Within r²SCAN, CoNiCuGa (space group F-43m) is found to have an energy of formation of -0.1 eV/atom. Within r²SCAN, Ti6AlGe (space group P-6m2) is found to have an energy of formation of -0.4 eV/atom.